{"compound": "LuYO3", "space_group": "P63/mmc", "method": "r2SCAN", "bulk modulus B0 [GPa]": 152}
{"compound": "Ti6NiP2", "space_group": "P-62m, hexagonal", "method": "r2SCAN", "shear modulus μ [GPa]": 92.5, "Young's modulus [GPa]": 233, "Poisson ratio": 0.26, "density [g cm⁻³]": 5.11, "hydrostatic bulk modulus [GPa]": 159, "universal anisotropy factor AU": 0.18}
{"compound": "R-3m Sr3V2O8(01-12) on R-3m KErTe2(10-14)", "method": "r2SCAN+rVV10", "ideal work of separation [J m-2]": 0.65, "shortest interatomic distance across the interface [Å]": 2.17, "interfacial dipole [eV]": -1.09}
{"compound": "Y2NiSb", "space_group": "Amm2, orthorhombic", "method": "r2SCAN", "Im ε_inter at ħω = 0.5 eV": 25, "Im ε_inter at ħω = 0.75 eV": 22, "Im ε_inter at ħω = 1 eV": 17, "Im ε_inter at ħω = 1.25 eV": 17, "Im ε_inter at ħω = 1.5 eV": 19, "Im ε_inter at ħω = 2 eV": 17}
{"compound": "Nb3Mo2Ru", "space_group": "P4/mmm", "method": "r2SCAN", "hyperbolic bandwidth [eV]": 0.00, "interband ε2 averaged over 800–2500 nm": 48}
{"compound": "rhodium monophosphide", "space_group": "P6_3/mmc, hexagonal", "method": "MACE-MPA-0 (machine-learned potential)", "lowest zone-center optical phonon frequency (negative if imaginary) [cm^-1]": -60.64}
{"compound": "Ag(111) grown on CsN3(100)", "method": "r2SCAN+rVV10", "shortest interatomic distance across the interface [Å]": 2.53, "interfacial dipole [eV]": 1.48}
{"compound": "Pd3S", "space_group": "Cmcm, orthorhombic", "method": "r2SCAN", "E_form [eV per atom]": -0.3}
{"compound": "tetragonal MoO2(100) grown on Sr3V2O8(0001), coincidence cell 2", "method": "r2SCAN+rVV10", "remark": "this method failed a lab check: work of separation", "ideal work of separation [J m-2]": 0.505}
{"compound": "C8H12MgN2O8", "space_group": "P2_1/c, monoclinic", "system": "(001) face, top layer half a plane of O, then H, 2 H, O, C, CHO, CH2N, MgC2O2, CH2N, CHO, C, O, 2 H, H, 2 O and H, from the bulk band edges", "method": "r2SCAN+rVV10", "surface IP [eV]": 7.1}
{"compound": "BaZrSi2O7", "space_group": "C2", "method": "r2SCAN", "C11 [GPa]": 295, "C12 [GPa]": 78.8, "C13 [GPa]": 95.1, "C22 [GPa]": 169, "C23 [GPa]": 117, "C33 [GPa]": 203}
{"compound": "CaPtAuIn2", "space_group": "P4/nmm", "method": "r2SCAN", "In 5p electron count per atom (filled states)": 2.4, "DOS-weighted average of E − EF over occupied In 5p states [eV]": -3.11}
{"compound": "Ba3TeS2", "space_group": "Immm, orthorhombic", "method": "r2SCAN+rVV10", "Ba–S nearest-neighbor distance [Å]": 3.16, "Ba–Te nearest-neighbor distance [Å]": 3.33}
{"compound": "KSr3Cu4Cl12", "space_group": "R32, rhombohedral", "method": "r2SCAN+U+rVV10", "net magnetization [T]": 0.019, "spin polarization at the Fermi level [%]": -100}
{"compound": "NaMnBr3", "space_group": "Ama2, orthorhombic", "method": "HSE06", "theoretical band gap Eg [eV]": 4.9}
{"compound": "LaY2ScSe4", "space_group": "P2/m, monoclinic", "method": "r2SCAN", "Y–Se nearest-neighbor distance [Å]": 2.82, "Sc–Se nearest-neighbor distance [Å]": 2.84, "La–Se nearest-neighbor distance [Å]": 2.96}
{"compound": "ZnGa2S2Te2", "space_group": "P1", "method": "PBEsol", "⟨ε∞⟩": 8.725, "directionally averaged long-wavelength refractive index": 2.954}
{"compound": "V2(CN2)N2", "space_group": "Cmc21", "system": "double counting: fixed, bands: r2scan, kelvin: 600", "method": "r2SCAN+DMFT at 600 K with a fixed double counting", "share of the density of states projected onto magnetic ions at the poorer gap edge in dynamical mean-field theory (0 if there is no gap or a wide band sets it) [%]": 0.00}
{"compound": "Sc4SiC2S", "space_group": "P-6m2, hexagonal", "method": "r2SCAN", "CIELAB lightness": 73, "redness (a*)": -2, "b* value": 8, "CIELAB chroma": 8}
{"compound": "alpha-silver gallate", "method": "optB88-vdW", "directionally averaged hole effective mass (harmonic mean) [m_0]": 0.807}
{"compound": "Sc3Zr3NiTe2", "space_group": "P-62m, hexagonal", "method": "r2SCAN", "bulk modulus B0 [GPa]": 91}
{"compound": "Hf2V3Si4", "space_group": "P21/c", "method": "r2SCAN", "bulk modulus B0 [GPa]": 183}
{"compound": "Mg2Pd5P2", "space_group": "P4/mmm", "method": "PBEsol", "bulk modulus B0 [GPa]": 146}
{"compound": "RbLiSiF6", "space_group": "P312, trigonal", "method": "r2SCAN shifted to the HSE06 gap", "refractive index extrapolated to infinite wavelength": 1.35, "high-frequency dielectric constant ε∞": 1.81, "refractive index n (λ = 589 nm)": 1.35, "optical birefringence (λ → ∞)": 0.004, "birefringence at 589 nm": 0.004, "Abbe's number": 140}
{"compound": "NaCa3GdPd11O16", "space_group": "Cm, monoclinic", "method": "r2SCAN", "theoretical band gap Eg [eV]": 0.0}
{"compound": "SrRu2BGe2", "space_group": "P4/mmm, tetragonal", "system": "Ba_{Sr}, 1 in 4", "method": "HSE06", "substitution energy E_sub [eV]": 0.4}
{"compound": "CaY2Pt3", "space_group": "P4/mmm, tetragonal", "method": "r2SCAN", "Im ε_inter at ħω = 3 eV": 5.9, "Im ε_inter at ħω = 5 eV": 8.9}
{"compound": "AlP(110) with a TiAl2 overlayer", "method": "r2SCAN", "interfacial energy [J m-2]": 1.37}
{"compound": "Nb2VW3Mo6", "space_group": "Immm, orthorhombic", "method": "r2SCAN", "Vzz(Nb) [×10²¹ V/m²]": 1.64, "asymmetry parameter of the electric field gradient at Nb": 0.49, "Nb quadrupolar coupling magnitude [MHz]": 12.7, "highest NQR transition frequency for Nb [MHz]": 2.08, "Vzz(V) [×10²¹ V/m²]": 1.15, "asymmetry parameter of the electric field gradient at V": 0.16}
{"compound": "NbPt2Cu", "space_group": "I4/mmm, tetragonal", "method": "r2SCAN", "Cu quadrupolar coupling magnitude [MHz]": 2.43, "highest NQR transition frequency for Cu [MHz]": 1.21}
{"compound": "SrSnIrO6", "space_group": "P-31c, trigonal", "method": "r2SCAN", "B/G ratio": 2.29, "speed of sound (longitudinal) [km/s]": 4.95, "transverse elastic wave velocity vt [km/s]": 2.60, "average speed of sound [km/s]": 2.91, "Debye temperature [K]": 355, "minimum lattice thermal conductivity κ_min [W/m-K]": 0.95}
{"compound": "WNb2S4Se2", "space_group": "P3m1", "system": "+1.5% biaxial strain in the (0001) plane", "method": "GFN1-xTB (tight binding)", "remark": "doubtful: it relaxed to a cell whose proportions differ from the given one's by over 8%", "electronic density of states near the Fermi level (within about 0.2 eV) [states/eV per atom]": 1.042, "E(ε) − E(0) [meV per atom]": 4.021, "mean in-plane stress (negative in compression) [GPa]": 2.224}